Computed values

r²SCAN with spin–orbit coupling gives Be4B6O12S (space group I-43m, no. 217) a valence-band split-off energy of 0.056 eV, a SOC-induced valence-band spin splitting of 0.00 meV and a CB spin splitting of 0.00 meV.
r²SCAN with spin–orbit coupling predicts that orthorhombic LuAP has a valence-band split-off energy of 0.058 eV, a SOC-induced valence-band spin splitting of 0.00 meV, a linear spin-splitting coefficient for holes of 0.00 eV Å, a CB spin splitting of 0.00 meV and a coefficient α of the linear-in-k spin splitting in the conduction band of 0.00 eV Å.
r²SCAN with spin–orbit coupling gives rock salt scandium nitride (space group Fm-3m, no. 225) a valence-band split-off energy of 0.030 eV, a SOC-induced valence-band spin splitting of 0.00 meV, a linear spin-splitting coefficient for holes of 0.00 eV Å, a CB spin splitting of 0.00 meV and a coefficient α of the linear-in-k spin splitting in the conduction band of 0.00 eV Å.
r²SCAN with spin–orbit coupling gives Li3GaAs2 (space group Ibam) a valence-band split-off energy of 0.28 eV, a SOC-induced valence-band spin splitting of 0.00 meV, a linear spin-splitting coefficient for holes of 0.00 eV Å, a CB spin splitting of 0.00 meV and a coefficient α of the linear-in-k spin splitting in the conduction band of 0.00 eV Å.
r²SCAN with spin–orbit coupling predicts that Al2InSb3 (space group Cc, no. 9) has a valence-band split-off energy of 0.68 eV, a SOC-induced valence-band spin splitting of 0.00 meV, a CB spin splitting of 7 meV and a coefficient α of the linear-in-k spin splitting in the conduction band of 0.38 eV Å.
r²SCAN with spin–orbit coupling gives Y2CaTe2Se2 (space group P2/m, no. 10) a valence-band split-off energy of 0.66 eV, a SOC-induced valence-band spin splitting of 0.00 meV, a linear spin-splitting coefficient for holes of 0.00 eV Å, a CB spin splitting of 0.00 meV and a coefficient α of the linear-in-k spin splitting in the conduction band of 0.00 eV Å.
r²SCAN with spin–orbit coupling predicts that LiGaSi (space group F-43m) has a valence-band split-off energy of 0.080 eV, a SOC-induced valence-band spin splitting of 0.00 meV and a CB spin splitting of 0.00 meV.
r²SCAN with spin–orbit coupling gives Mg2SrAs2 (space group P-3m1, no. 164) a valence-band split-off energy of 0.28 eV, a SOC-induced valence-band spin splitting of 0.00 meV, a linear spin-splitting coefficient for holes of 0.00 eV Å, a CB spin splitting of 0.00 meV and a coefficient α of the linear-in-k spin splitting in the conduction band of 0.00 eV Å.
r²SCAN with spin–orbit coupling predicts that HfAg3RbS4 (space group P-43m, no. 215) has a valence-band split-off energy of 0.072 eV, a SOC-induced valence-band spin splitting of 0.00 meV and a CB spin splitting of 0.00 meV.
r²SCAN with spin–orbit coupling gives CuAlGeSe4 (space group I-4) a valence-band split-off energy of 0.17 eV, a SOC-induced valence-band spin splitting of 0.00 meV, a linear spin-splitting coefficient for holes of 0.16 eV Å, a CB spin splitting of 0.00 meV and a coefficient α of the linear-in-k spin splitting in the conduction band of 0.21 eV Å.
r²SCAN with spin–orbit coupling predicts that AgInTeS (space group Cc) has a valence-band split-off energy of 0.29 eV, a SOC-induced valence-band spin splitting of 15 meV, a linear spin-splitting coefficient for holes of 0.75 eV Å, a CB spin splitting of 14 meV and a coefficient α of the linear-in-k spin splitting in the conduction band of 0.85 eV Å.
r²SCAN with spin–orbit coupling predicts that magnesium scandium sulfide thiospinel has a valence-band split-off energy of 0.092 eV, a SOC-induced valence-band spin splitting of 0.00 meV, a linear spin-splitting coefficient for holes of 0.00 eV Å, a CB spin splitting of 0.00 meV and a coefficient α of the linear-in-k spin splitting in the conduction band of 0.00 eV Å.